Computed values

We ran r2SCAN on the titanium cobalt boride TiCo3B2 in P6/mmm and found that its Ti 3d orbital occupancy per atom is 2.8, its occupied Ti 3d band center relative to the Fermi level is -2.19 eV, its Co 3d orbital occupancy per atom is 7.9, its occupied Co 3d band center relative to the Fermi level is -2.45 eV, its B 2p orbital occupancy per atom is 2.7 and its occupied B 2p band center relative to the Fermi level is -4.58 eV.